compound  space group  method  unit-cell volume (12 atoms) [Å³]
W3ZrHf2N6  No. 174  PET-OMat-S (machine-learned potential)  142.0